Simulation summary

| compound | symmetry | method | remark | magnetic moment per formula unit [μB] |
|---|---|---|---|---|
| EuCuSF | P4/nmm, No. 129 | Hartree-Fock | - | 7.0 |
| V5CuB6 | Pmmn, No. 59 | r2SCAN | - | 0.00 |
| NiCu2 | Immm, No. 71 | r2SCAN | - | 0.00 |
| NiFe3O6 | Cmmm, No. 65 | PBEsol+SOC | another spin order may be lower | 4.32 |
| K2Li3AsTe | R-3m, No. 166 | r2SCAN | - | 0.00 |
| Ca5Pt | C2/m, No. 12 | r2SCAN | - | 0.09 |
| ZnSi(BO3)2 | R-3, No. 148 | HSE06 | - | 0.00 |
| Dy5Co(BO3)6 | P-3 | r2SCAN | 4f moments left out | 0.00 |
| Nb2FeB2 | Immm, No. 71 | r2SCAN | - | 2.08 |
| Mn6Co5Ni | Immm, No. 71 | LDA | - | 25.36 |
| NaBaSc(BO3)2 | R-3 | r2SCAN | - | 0.00 |
| Mn2O3 | C2/c | r2SCAN+U | - | 0.00 |
| NiCO3 | R-3c, No. 167 | r2SCAN+U | in its own antiferromagnetic order | 0.00 |
| MnV2O4 | Fd-3m | revPBE | - | 1.00 |
| Fe2Ag4GaSi | R-3m, No. 166 | PBE | another spin order may be lower | 6.12 |
| Na2ZnFeF6 | Amm2, No. 38 | PBEsol | another spin order may be lower | 4.0 |